Compound	Space group	Theory	Remark	Result
Ba4Hf3Te10	I4/mmm, No. 139	DFT (PBEsol)	-	conventional cell volume 1195 Å³; number of formula units Z 2
ordered Cd0.2Zn0.8S0.6Se0.4	Cm, No. 8	PET-OMat-S (machine-learned potential)	-	conventional cell volume 454.3 Å³; number of atoms in the cell 20; volume per atom 22.72 Å³
HfV2Sn3	Cmcm, No. 63	DFT (PBE)	-	conventional cell volume (24 atoms) 485.0 Å³
La2Rh4ZnGe3	P-4m2, No. 115	DFT (PBEsol)	-	conventional cell volume 181.1 Å³; number of atoms in the cell 10
galena (PbS)	-	DFT-LDA	-	conventional cell volume 195.9 Å³; number of formula units Z 4
Li2CaAg2Bi2	R-3m, No. 166	r2SCAN meta-GGA	-	conventional cell volume (hexagonal axes) 486.6 Å³; number of formula units Z 3
GaAl2BN4	I-42m, No. 121	PET-MAD-S 1.6 (machine-learned potential)	-	conventional cell volume 149.3 Å³; number of formula units Z 2
Co2(SeO3)(TeO3)	R-3, No. 148	r²SCAN+U+rVV10	-	conventional cell volume (hexagonal axes) 826.2 Å³; number of formula units Z 6
FeCoNi	C2/m, No. 12	DFT (PBEsol)	-	conventional cell volume 129.1 Å³; number of formula units Z 4
CaAl2Po4	I422, No. 97	HSE06 hybrid DFT	-	conventional cell volume 478.7 Å³; number of formula units Z 2
Y2Te3	Fddd	HSE06 hybrid DFT	-	conventional cell volume (80 atoms) 2815 Å³; volume per atom 35.19 Å³
MnCaSe2	R-3m, No. 166	MACE-MPA-0 (machine-learned potential)	not the ground state	conventional cell volume (hexagonal axes) 284.4 Å³; number of atoms in the cell 12; volume per atom 23.70 Å³
DyZnPO	R-3m, No. 166	r2SCAN meta-GGA	-	conventional cell volume (hexagonal axes) 392.2 Å³; number of atoms in the cell 24
Th5Ge3B	P63/mcm, No. 193	r2SCAN meta-GGA	-	conventional cell volume 456.7 Å³; number of formula units Z 2
Sr2Ag2PAs	P-6m2	HSE12+SOC	-	conventional cell volume (6 atoms) 145.1 Å³; volume per atom 24.18 Å³
Mg3InPt4Zn4	Pmm2, No. 25	DFT (PBEsol)	-	conventional cell volume 192.8 Å³; number of formula units Z 1